DFT results

| compound | symmetry | theory | result |
|---|---|---|---|
| Cr2Rh9Pd | #123 | r²SCAN | ρ × λ (worst axis) 8.74 ×10⁻¹⁶ Ω m²; current spin polarization 28 % |
| YNi3Al9 | #155 | r²SCAN | ρ × λ (worst axis) 36.2 ×10⁻¹⁶ Ω m² |
| Sc2Pt9Au | P4/mmm | r²SCAN | ρ × λ (worst axis) 15.7 ×10⁻¹⁶ Ω m² |
| ZrNi5Zn7 | #44 | r²SCAN | ρ × λ (worst axis) 21.4 ×10⁻¹⁶ Ω m² |
| CoAuGe2 | #166 | r²SCAN | ρ × λ (worst axis) 145 ×10⁻¹⁶ Ω m² |
| Y2Zn15Al2 | R-3m | r²SCAN | ρ × λ (worst axis) 24.4 ×10⁻¹⁶ Ω m² |
| YZn4 | #139 | r²SCAN | ρ × λ (worst axis) 23.0 ×10⁻¹⁶ Ω m² |
| ZrTi3Sb2 | #26 | r²SCAN | ρ × λ (worst axis) 41.1 ×10⁻¹⁶ Ω m² |
| CaMgSi2 | #62 | r²SCAN | ρ × λ (worst axis) 375 ×10⁻¹⁶ Ω m² |
| Ti3Ni2Zn3 | #189 | r²SCAN | ρ × λ (worst axis) 18.7 ×10⁻¹⁶ Ω m² |
| Ag2ScSn3Te6 | #12 | r²SCAN+rVV10 | ρ × λ (worst axis) 53.5 ×10⁻¹⁶ Ω m² |
| Sr2Pt3AuAs4 | #115 | r²SCAN | ρ × λ (worst axis) 45.5 ×10⁻¹⁶ Ω m² |
| Nb5Cr4Fe | #123 | r²SCAN | ρ × λ (worst axis) 15.2 ×10⁻¹⁶ Ω m²; current spin polarization -12 % |
| Ti3Rh5 | #65 | r²SCAN | ρ × λ (worst axis) 17.8 ×10⁻¹⁶ Ω m² |
| HfTa2Ir9 | #123 | r²SCAN | ρ × λ (worst axis) 14.8 ×10⁻¹⁶ Ω m² |
| Co4GeN | C2/c | r²SCAN | ρ × λ (worst axis) 38.2 ×10⁻¹⁶ Ω m² |